Simulation summary

r2SCAN predicts that In₂ScSr (space group P4/mmm, no. 123) has a ratio of absorption cross-section to particle volume for a small sphere suspended in water at wavelengths of 400 to 700 nm of 19 μm²/μm³ and a ratio of absorption cross-section to particle volume for a small sphere suspended in water at wavelengths of 700 to 1350 nm of 5.6 μm²/μm³.